Simulation summary

formula & symmetry & theory & remark & net magnetic moment per f.u. [Bohr magnetons] \\
\hline
Tl$_{3}$TaS$_{4}$ & #155 & r²SCAN & - & 0.00 \\
tungsten tetrachloride & #12 & B3LYP & - & 0.00 \\
UPdBi$_{2}$ & #129 & BLYP & - & 0.00 \\
BaAgTeF & #129 & r²SCAN & - & 0.00 \\
Sr$_{2}$Ta$_{5}$O$_{9}$ & #123 & r²SCAN & - & 0.00 \\
Ti$_{2}$TaNb & #216 & r²SCAN & - & 1.83 \\
CuNi$_{7}$ & #225 & GGA-PBEsol & - & 3.84 \\
sodium bisulfide & #11 & r2SCAN+rVV10 & - & 0.00 \\
Ir2CoPdSi2 & P3m1 & vdW-DF-C09 & another spin order may be lower & 0.72 \\
Sc$_{6}$RuTe$_{2}$ & #189 & r²SCAN & - & 0.00 \\
Ca$_{2}$Ni$_{7}$ & #166 & r²SCAN & the magnetic order is undecided & 2.98 \\
LuCu3O4 & Pm-3n & r2SCAN+U & the magnetic order is undecided & 2.0 \\